Computed values

## MnH2P2O7 [C2/c]
r2SCAN+U results
isochoric specific heat at 298 K: 0.733 J/(g K)

## Ba5Zn2(BO3)4F2 [C2/c]
DFT (r2SCAN) results
isochoric specific heat at 298 K: 0.414 J/(g K)

## copper magnesium vanadium oxide CuMgVO4 [Cmcm]
DFT (r2SCAN) results
isochoric specific heat at 298 K: 0.653 J/(g K)

## intermetallic Ba2SrBi2 [Cmc21]
r2SCAN+rVV10 results
isochoric specific heat at 298 K: 0.158 J/(g K)

## manganese aluminum titanium oxide MnAl2TiO6 [R3]
r2SCAN+U results
isochoric specific heat at 298 K: 0.696 J/(g K)

## In2GeS [I-42d]
r2SCAN+rVV10 results
isochoric specific heat at 298 K: 0.281 J/(g K)

## CrF2 [P21/c]
r2SCAN+U results
isochoric specific heat at 298 K: 0.707 J/(g K)

## Cd2Ru2O7 [Fd-3m]
DFT (r2SCAN) results
isochoric specific heat at 298 K: 0.403 J/(g K)